We ran r2SCAN+rVV10 on NpOCl2 (space group Immm) and found that its average Bader volume of Np is 18.4 Å³, its average Bader volume of O is 17.0 Å³ and its average Bader volume of Cl is 29.9 Å³.

When amorphous Ti48La32Nb20 oxide is calculated with r2SCAN+rVV10 (remark: a learned potential made the glass), the ρ is 4.97 g/cm^3.

When triclinic SnK4Sb2F14 (space group P-1) is calculated with DFT-r2SCAN, the conduction-band Fröhlich electron–phonon coupling constant is 8.88, the hole Fröhlich coupling constant is 22.3 and the ⟨ħω_LO⟩ is 35 meV.

We ran DFT-r2SCAN on orthorhombic Sr2YGaS5 (strontium yttrium gallium sulfide) (space group Cmc21) (600 K) and found that its lattice component of thermal conductivity (κl) is 1.3 W/(m·K), its κL (isotopically pure) is 1.3 W/(m·K), its lattice thermal conductivity at a crystallite size of 100 nm is 1.1 W/(m·K), its thermal diffusivity due to phonons is 0.74 mm²/s, its volumetric heat capacity at constant volume is 1.69 MJ/(m³ K) and its heat-capacity-weighted anharmonic linewidth (% of frequency) is 4.2.

We ran PBEsol, with the gap widened to HSE06's on rhombohedral SrSn3S4 (strontium tin sulfide) (space group R3m) (carriers: holes) and found that its high-frequency dielectric constant with the band gap corrected to the HSE06 value is 9.3 and its static permittivity εs (HSE06-corrected band gap) is 20.3.

When trigonal Ba6N3Br2Cl (space group P-3m1) is calculated with DFT-HSE06, the calculated Eg (direct) is 1.91 eV.

We ran r2SCAN+U on orthorhombic WLiSb2O8 (space group Cmmm) and found that its calculated band gap is 0.4 eV.

When CoIrSe6 (space group P-1) is calculated with DFT-r2SCAN, the L* (CIELAB colour) is 74, the a* value is 0.00, the yellowness (b*) is -1 and the CIELAB chroma C* is 1.

We ran r2SCAN+rVV10 on rhombohedral CrZr3Te8 (chromium zirconium telluride) (space group R-3m) and found that its centroid of the occupied Te 5p PDOS (EF = 0) is -2.30 eV.

We ran r2SCAN+rVV10 on a (101) slab of tetragonal CuCd2GaTe4 (copper cadmium gallium telluride) (space group I-4) (remark: may be polar) and found that its surface energy σ is 0.6 J/m^2.

When the (100) surface of Pd6SnTe2 (space group I4mm) (8.0 Å film) is calculated with DFT-PBEsol, the surface energy σ is 1.1 J/m^2.

When TiFeCo2Ir2Al2 (space group P-4m2) is calculated with DFT-r2SCAN, the unsigned on-site spin magnetic moment (Ti, w/ SOC) is 0.17 Bohr magnetons, the unsigned on-site spin magnetic moment (Fe, w/ SOC) is 3.20 Bohr magnetons, the unsigned on-site spin magnetic moment (Co, w/ SOC) is 1.52 Bohr magnetons, the unsigned on-site spin magnetic moment (Ir, w/ SOC) is 0.23 Bohr magnetons and the net μ_spin (SOC) is 6.00 μB per formula unit.

We ran DFT-r2SCAN on orthorhombic CoIr5 intermetallic (space group Cmmm) and found that its rigidity modulus is 205 GPa and its Young's modulus (Y) is 511 GPa.

We ran SevenNet-0 (machine-learned potential) on tetragonal Rb2TeO2F4 (space group I4/m) and found that its cell volume per atom is 21 A^3/atom.

We ran DFT-PBEsol on monoclinic AgYTeSe (space group P2/m) and found that its enthalpy of mixing ΔH_mix from the P-3m1 end members YAgSe2 and YAgTe2 is 15.21 meV atom⁻¹.

When triclinic TlZnBr3 (thallium zinc bromide) (space group P1) is calculated with r2SCAN+rVV10 shifted to the HSE06 gap, the index of refraction at 41° to the b-axis for a wavelength of 589 nm is 2.04, the n(589 nm) at 30° from c is 2.08 and the refractive index at 589 nm in a direction 38° from the a axis is 2.11.